Formula & Space group & Case & Theory & Remark & Result \\
\hline
La4PtTe3 & Cmmm & - & r²SCAN+rVV10 & - & plasma energy ħω_p 2.26 eV; root mean square (RMS) electron velocity on the Fermi surface 3.13 ×10⁵ m/s; ρλ 33.1 ×10⁻¹⁶ Ω m²; smallest principal plasma frequency 1.52 eV; maximum plasma energy ħω_p 2.67 eV; ρλ product along the best axis 24.6 ×10⁻¹⁶ Ω m² \\
Rb2In2(Te4O10)(TeO3)2 & P-1 & interstitial hydrogen atom & DFT-HSE06 & - & ε(−1/+1) − Ev 3.30 eV; Ec − ε(−1/+1) 1.00 eV \\
Ba3Al2N4 & Pnna & (011) surface, ending in half a plane of N over half a plane of Al, half a plane of N and Ba & DFT-r2SCAN & - & surface relaxation Δz of the outer N atoms (relative to the slab center, outward positive) -0.42 angstrom \\
SrPd2Al2 & I4/mmm & - & DFT-PBEsol & - & ρ 5.86 g/cc; energy relative to competing phases 74 meV/atom; DOS at EF 0.54 per eV per atom \\
ZnInGaO4 & R3m & gold dopant on an indium site, in the growth that favours it most & r²SCAN with HSE06 band edges & - & ΔHf (EF = E_VBM + Eg/2) 2.21 eV \\
GeWO4 & P2_1/c & - & DFT-r2SCAN & - & ρ 6.67 g/cc; cohesive energy (E_coh) 5.81 eV atom⁻¹ \\
C6H7N3OS & P-1 & - & r²SCAN+rVV10 & - & absolute value of eQV_zz/h at the sulfur nucleus 34.1 MHz; highest S NQR frequency 18.5 MHz \\
Ir5InGa4(110) surface & P4/mmm & 6.3 Å film & vdW-DF2 & - & vacuum work function 4.9 eV \\
Sc4PtGa3(111) surface & Pmm2 & - & DFT-r2SCAN & - & surface energy 1.3 J/m2 \\
CaF2(111)/AlTaO4(010) heterostructure & - & - & r²SCAN+rVV10 with HSE06 band edges & - & valence band offset (CaF2 relative to AlTaO4) -3.16 eV; conduction band offset (CaF2 relative to AlTaO4) 1.35 eV \\
InAl2N3 & P3m1 & +2.25% biaxial strain in the (10-10) plane, other dimensions held & DFT-PBEsol & doubtful & mean clamped-ion dielectric constant 5.925; long-wavelength index of refraction (isotropic average) 2.434 \\
V4Mo3 & R-3m & titanium dopant on a vanadium site (site 1 of 2), 1 in 16 & DFT-r2SCAN & - & unit cell dimension a 4.302 angstrom; unit cell dimension c 18.69 angstrom; ⟨d⟩ from the doped site to its 14 NNs 2.838 angstrom; relative change in volume per atom 0.772 % \\
Ni3Au & P6_3/mmc & - & DFT-r2SCAN & - & volume 12 A^3/atom \\
SrAg2SiSe2S2 & C2 & - & DFT-r2SCAN & signs depend on the cell's orientation & electronic term of the EO tensor element r43 -0.33 pm/V; electronic term of the EO tensor element r32 -0.35 pm/V; electronic term of the EO tensor element r12 0.67 pm/V; electronic term of the EO tensor element r61 0.56 pm/V; electronic term of the EO tensor element r41 0.20 pm/V; electronic term of the EO tensor element r63 0.16 pm/V \\
Cd2MnSbO6 & C2/m & - & r²SCAN+U shifted to the HSE06 gap & - & n (λ = 589 nm, E at 60° to a) 2.08; refractive index nb at 589 nm 2.21; refractive index (589 nm, 28° from c) 2.28 \\
Ga5Al2P3Sb4 & R3m & +3% biaxial strain in the (0001) plane & PET-OMAD-S (machine-learned potential) & - & min. optical phonon freq. at Γ (imag. as negative) 28.46 cm⁻¹ \\
MgCd2Zn2S5(010) surface & Imm2 & 7.9 Å film & DFT-PBEsol & - & VBM depth below vacuum 6.1 eV \\
monoclinic ZrO2 & P21/c & - & DFT-r2SCAN & - & phonon thermal conductivity κph in the direction where it is highest, from the Boltzmann equation with r2SCAN at 300 K 11.65 W/m-K \\
CaNiRhGa2 & I-4m2 & - & DFT-r2SCAN & - & interband ε2 at 0.5 eV 52; interband ε2 at 0.75 eV 33; interband ε2 at 1 eV 28; interband ε2 at 1.25 eV 28; interband ε2 at 1.5 eV 22; interband ε2 at 2 eV 18 \\
SrLaPt2In4 & Amm2 & - & DFT-r2SCAN & - & mean Sr Bader volume 18.9 Å^3; mean La Bader volume 23.6 Å^3; mean Pt Bader volume 27.3 Å^3; mean In Bader volume 24.0 Å^3 \\
KFeTiS3 & Cmcm & - & DFT-r2SCAN & - & 3p orbital population per S atom (occupied states) 4.8; occupied S 3p band center relative to the valence band maximum -4.00 eV \\
ZrTiTa2 & F-43m & - & DFT-r2SCAN & - & energy span of the magnon dispersion 281 meV \\
Cd2ZnS3 & Imm2 & - & DFT-r2SCAN & - & ρ 4.59 g/cc; energy relative to competing phases 12 meV/atom; cohesive energy (E_coh) 2.93 eV atom⁻¹ \\
amorphous Sc2O3 & - & interstitial Ag, mean over sites & DFT-HSE06 & this method missed its lab check; a learned potential made the glass; only 3 of 6 sites gave a value & vertical CTL (+1 → 0) vs. VBM 5.18 eV; vertical charge transition level below the CBM, charge +1 to 0 0.20 eV \\
Ca3As2P & P-62m & - & r²SCAN+rVV10 & - & rms displacement of Ca along c at 298 K 0.092 angstrom; square root of the mean-square displacement (MSD) of Ca along an axis normal to c at 298 K 0.092 angstrom; rms displacement of As along c at 298 K 0.086 angstrom; square root of the mean-square displacement (MSD) of As along an axis normal to c at 298 K 0.093 angstrom; rms displacement of P along c at 298 K 0.085 angstrom; square root of the mean-square displacement (MSD) of P along an axis normal to c at 298 K 0.093 angstrom \\
Ba8Rh3RuO16 & I4/mmm & - & DFT-r2SCAN & - & maximum ρλ over the transport axes 919 ×10⁻¹⁶ Ω m²; spin polarization of the current -77 % \\
Ba2InAl7 & P-4m2 & - & DFT-r2SCAN & - & interband ε2 at 0.5 eV 26; interband ε2 at 0.75 eV 26; interband ε2 at 1 eV 22; interband ε2 at 1.25 eV 20; interband ε2 at 1.5 eV 25; interband ε2 at 2 eV 33 \\
Rh2Ga5 & C2/c & - & DFT-r2SCAN & - & Vzz(Rh) -2.92 ×10²¹ V/m²; electric field gradient asymmetry η at the rhodium nucleus 0.95 \\
TlHgI & P4/nmm & - & r²SCAN+rVV10 & - & 6s orbital population per Tl atom (occupied states) 2.0; occupied Tl 6s band center relative to the valence band maximum -4.91 eV; 6p orbital population per Tl atom (occupied states) 1.2; 5d orbital population per Hg atom (occupied states) 10; occupied Hg 5d band center relative to the valence band maximum -6.22 eV; 5p orbital population per I atom (occupied states) 5.2 \\
F-43m GaAs(110) on I-42d CuInS2(101), fit 2 & - & - & r²SCAN+rVV10 with HSE06 band edges & - & valence band offset (GaAs relative to CuInS2) 0.379 eV; conduction band offset (GaAs relative to CuInS2) 0.496 eV \\
double perovskite Ba2MnMoO6 & Fm-3m & - & r²SCAN+U and HSE06 & - & ε(0) 40 \\
BaAs & P-62m & - & DFT-r2SCAN & - & net magnetization 0.0 μB per atom \\